DFT results

## CrKO₆Te (No. 149)
r2SCAN results
net spin moment: 0.00 μB per atom

## Cr₆Ge₆Tb (No. 38)
r2SCAN results
remark: 4f moments left out
net spin moment: 0.00 μB per atom

## CaMnO₈Se₂ (No. 12), with the lattice vectors of CaMnS₂O₈
r2SCAN+rVV10 results
net spin moment: 0.42 μB per atom

## CuGa2Te4 (I-4)
r2SCAN+rVV10 results
net spin moment: 0.00 μB per atom